HSE06 hybrid DFT gives Al2WO6 (P-31m) (element: Li) an average binding energy per Li atom in the voids of 1.23 eV, a V_avg for Li intercalation of 1.23 V, a relative volume change on filling with lithium of 11.3 % and a calculated band gap after filling with lithium of 1.88 eV.